DFT results

At the r2SCAN+rVV10 level, trigonal InSb2Se3 (P-3m1) shows a number of electrons in occupied 5s states per In atom of 1.0, a mean energy of the filled indium 5s states measured from the Fermi level of -6.60 eV, a number of electrons in occupied 5p states per In atom of 1.6, a number of electrons in occupied 5s states per Sb atom of 1.9, a mean energy of the filled antimony 5s states measured from the Fermi level of -9.16 eV and a number of electrons in occupied 5p states per Sb atom of 2.8.

At the r2SCAN level, hexagonal Hf3Zr3AlSb2 (P-62m) shows a number of electrons in occupied 5s states per Sb atom of 1.4, a mean energy of the filled antimony 5s states measured from the Fermi level of -10.46 eV, a number of electrons in occupied 5p states per Sb atom of 3.6 and a mean energy of the filled antimony 5p states measured from the Fermi level of -3.81 eV.

At the r2SCAN+rVV10 level, monoclinic C8H14ClN3O4S (P21) shows a number of electrons in occupied 2p states per N atom of 3.4, an occupied N 2p band centre relative to the VBM of -5.99 eV, a number of electrons in occupied 3p states per S atom of 4.0, an occupied S 3p band centre relative to the VBM of -2.06 eV, a number of electrons in occupied 3p states per Cl atom of 5.7 and an occupied Cl 3p band centre relative to the VBM of -1.38 eV.

At the r2SCAN level, LaAuGa3 (I4mm) shows a number of electrons in occupied 4s states per Ga atom of 1.1, a mean energy of the filled gallium 4s states measured from the Fermi level of -6.58 eV, a number of electrons in occupied 4p states per Ga atom of 2.1 and a mean energy of the filled gallium 4p states measured from the Fermi level of -3.34 eV.

According to r2SCAN, triclinic Ag2CdZn3Ga2S8 (P1) has a number of electrons in occupied 4d states per Ag atom of 9.8, an occupied Ag 4d band centre relative to the VBM of -2.58 eV, a number of electrons in occupied 4d states per Cd atom of 10, an occupied Cd 4d band centre relative to the VBM of -7.96 eV, a number of electrons in occupied 3d states per Zn atom of 10 and an occupied Zn 3d band centre relative to the VBM of -6.37 eV.

According to r2SCAN+rVV10, PbAs4Te7 (P-3m1) has a number of electrons in occupied 6s states per Pb atom of 1.9, an occupied Pb 6s band centre relative to the VBM of -7.89 eV, a number of electrons in occupied 6p states per Pb atom of 1.9, an occupied Pb 6p band centre relative to the VBM of -3.77 eV, a number of electrons in occupied 4s states per As atom of 1.9 and an occupied As 4s band centre relative to the VBM of -10.73 eV.

According to r2SCAN, V3Mn8In (P3m1) has a number of electrons in occupied 3d states per V atom of 3.9, a mean energy of the filled vanadium 3d states measured from the Fermi level of -1.48 eV, a number of electrons in occupied 3d states per Mn atom of 5.7, a mean energy of the filled manganese 3d states measured from the Fermi level of -2.98 eV, a number of electrons in occupied 5s states per In atom of 1.3 and a mean energy of the filled indium 5s states measured from the Fermi level of -6.64 eV.

According to r2SCAN, hexagonal La5Sn3As (P63/mcm) has a number of electrons in occupied 5d states per La atom of 1.9, a mean energy of the filled lanthanum 5d states measured from the Fermi level of -1.81 eV, a number of electrons in occupied 4f states per La atom of 0.1, a mean energy of the filled lanthanum 4f states measured from the Fermi level of -1.16 eV, a number of electrons in occupied 5s states per Sn atom of 1.4 and a mean energy of the filled tin 5s states measured from the Fermi level of -6.71 eV.

According to r2SCAN, orthorhombic Sr3Rh2 (Cmmm) has a number of electrons in occupied 4d states per Rh atom of 8.7 and a mean energy of the filled rhodium 4d states measured from the Fermi level of -2.08 eV.

At the r2SCAN level, tetragonal Y2Co5GaB2 (P4/mbm) shows a number of electrons in occupied 4p states per Ga atom of 2.5, a mean energy of the filled gallium 4p states measured from the Fermi level of -2.98 eV, a number of electrons in occupied 2p states per B atom of 2.6 and a mean energy of the filled boron 2p states measured from the Fermi level of -3.73 eV.

According to r2SCAN+rVV10, orthorhombic Sr3MnAs3 (Pnma) has a number of electrons in occupied 3d states per Mn atom of 5.4, a mean energy of the filled manganese 3d states measured from the Fermi level of -3.09 eV, a number of electrons in occupied 4s states per As atom of 1.8, a mean energy of the filled arsenic 4s states measured from the Fermi level of -9.82 eV, a number of electrons in occupied 4p states per As atom of 4.7 and a mean energy of the filled arsenic 4p states measured from the Fermi level of -1.63 eV.

According to r2SCAN+rVV10, C16H10Br2F4N2 (P-1) has a number of electrons in occupied 2p states per C atom of 2.6, an occupied C 2p band centre relative to the VBM of -5.67 eV, a number of electrons in occupied 1s states per H atom of 0.7, an occupied H 1s band centre relative to the VBM of -6.63 eV, a number of electrons in occupied 2p states per N atom of 2.8 and an occupied N 2p band centre relative to the VBM of -6.77 eV.

According to r2SCAN, hexagonal Y3Rh2IrSn3 (P-62m) has a number of electrons in occupied 4d states per Y atom of 2.0, a mean energy of the filled yttrium 4d states measured from the Fermi level of -2.38 eV, a number of electrons in occupied 4d states per Rh atom of 8.5, a mean energy of the filled rhodium 4d states measured from the Fermi level of -2.24 eV, a number of electrons in occupied 5d states per Ir atom of 8.1 and a mean energy of the filled iridium 5d states measured from the Fermi level of -2.68 eV.

At the r2SCAN+rVV10 level, triclinic C16H26Cl2CoN2O2 (P-1) shows a number of electrons in occupied 2p states per N atom of 4.1, an occupied N 2p band centre relative to the VBM of -6.44 eV, a number of electrons in occupied 1s states per H atom of 0.6, an occupied H 1s band centre relative to the VBM of -6.30 eV, a number of electrons in occupied 3d states per Co atom of 7.3 and an occupied Co 3d band centre relative to the VBM of -1.87 eV.

At the r2SCAN+U level, h-TmFeO3 shows a number of electrons in occupied 5d states per Tm atom of 1.2, an occupied Tm 5d band centre relative to the VBM of -3.16 eV, a number of electrons in occupied 3d states per Fe atom of 5.7, an occupied Fe 3d band centre relative to the VBM of -5.89 eV, a number of electrons in occupied 2p states per O atom of 5.1 and an occupied O 2p band centre relative to the VBM of -2.68 eV.

At the r2SCAN level, rhombohedral Hf2V3Mo (R-3m) shows a number of electrons in occupied 5d states per Hf atom of 3.0, a mean energy of the filled hafnium 5d states measured from the Fermi level of -1.33 eV, a number of electrons in occupied 3d states per V atom of 3.9, a mean energy of the filled vanadium 3d states measured from the Fermi level of -1.17 eV, a number of electrons in occupied 4d states per Mo atom of 5.6 and a mean energy of the filled molybdenum 4d states measured from the Fermi level of -1.91 eV.

According to r2SCAN, monoclinic Hf2ZrFeIr2Al3 (Cm) has a number of electrons in occupied 5d states per Hf atom of 3.0, a mean energy of the filled hafnium 5d states measured from the Fermi level of -2.84 eV, a number of electrons in occupied 4d states per Zr atom of 3.0, a mean energy of the filled zirconium 4d states measured from the Fermi level of -2.64 eV, a number of electrons in occupied 3d states per Fe atom of 6.9 and a mean energy of the filled iron 3d states measured from the Fermi level of -1.93 eV.

At the r2SCAN+rVV10 level, orthorhombic Pb2USe4 (Pbam) shows a number of electrons in occupied 6s states per Pb atom of 1.9, an occupied Pb 6s band centre relative to the VBM of -7.73 eV, a number of electrons in occupied 6p states per Pb atom of 1.6, a number of electrons in occupied 6d states per U atom of 2.3, a number of electrons in occupied 5f states per U atom of 2.9 and an occupied U 5f band centre relative to the VBM of -0.81 eV.

At the r2SCAN level, CaIr3Si7 (R-3c) shows a number of electrons in occupied 5d states per Ir atom of 8.1, a mean energy of the filled iridium 5d states measured from the Fermi level of -3.61 eV, a number of electrons in occupied 3p states per Si atom of 2.7 and a mean energy of the filled silicon 3p states measured from the Fermi level of -4.43 eV.

At the r2SCAN+rVV10 level, orthorhombic Fr2Ag2ZrTe4 (C222) shows a number of electrons in occupied 4d states per Ag atom of 9.9, an occupied Ag 4d band centre relative to the VBM of -3.86 eV, a number of electrons in occupied 4d states per Zr atom of 3.0, an occupied Zr 4d band centre relative to the VBM of -1.96 eV, a number of electrons in occupied 5s states per Te atom of 1.8 and an occupied Te 5s band centre relative to the VBM of -10.56 eV.

According to r2SCAN, cubic Pd3Cu3B (Fd-3m) has a number of electrons in occupied 4d states per Pd atom of 9.3, a mean energy of the filled palladium 4d states measured from the Fermi level of -3.57 eV, a number of electrons in occupied 3d states per Cu atom of 9.8, a mean energy of the filled copper 3d states measured from the Fermi level of -2.70 eV, a number of electrons in occupied 2p states per B atom of 2.3 and a mean energy of the filled boron 2p states measured from the Fermi level of -4.84 eV.

At the r2SCAN level, orthorhombic NaBi(CO3)2 (Pmc21) shows a number of electrons in occupied 2p states per O atom of 4.8 and an occupied O 2p band centre relative to the VBM of -3.07 eV.

According to r2SCAN, tetragonal HfCuSn2 (P4/nmm) has a number of electrons in occupied 5p states per Sn atom of 2.9 and a mean energy of the filled tin 5p states measured from the Fermi level of -3.39 eV.

At the r2SCAN level, cubic Ce6PuCoSn2 (Fm-3m) shows a number of electrons in occupied 5f states per Pu atom of 6.0, a mean energy of the filled plutonium 5f states measured from the Fermi level of -0.72 eV, a number of electrons in occupied 3d states per Co atom of 7.8, a mean energy of the filled cobalt 3d states measured from the Fermi level of -2.11 eV, a number of electrons in occupied 5s states per Sn atom of 1.4 and a mean energy of the filled tin 5s states measured from the Fermi level of -6.76 eV.